NaCl-type CsI by DFT-HSE06 -> conventional cell volume 482.0 Å³, number of atoms in the cell 8
HfAu₄Ag in C2/m by HISS -> conventional cell volume 217.5 Å³, number of formula units Z 2
Ca₄La₂AlInO₂ in I4/mmm by vdW-DF-C09 -> conventional cell volume 465.6 Å³, number of formula units Z 2
Ca₃CS in Pm3̄m by DFT (LDA) -> conventional cell volume 109.1 Å³, number of formula units Z 1, volume per atom 21.81 Å³
CsH₂I in Pmmn by rVV10 -> conventional cell volume (Z = 2) 238.2 Å³
Hf₄NbMoC₆ in Amm2 by DFT-HSE06 -> conventional cell volume (24 atoms) 281.3 Å³
SrSnF₄ in Pcca by r²SCAN+rVV10 -> conventional cell volume (24 atoms) 374.9 Å³, volume per atom 15.62 Å³
ScTaO₄ in P4̄m2 by PW91 -> conventional cell volume 64.83 Å³, number of atoms in the cell 6